Computed values

monoclinic MgNiIn3 in No. 11 | r2SCAN | interband ε_2 at 3 eV: 16 | interband ε_2 at 5 eV: 3.8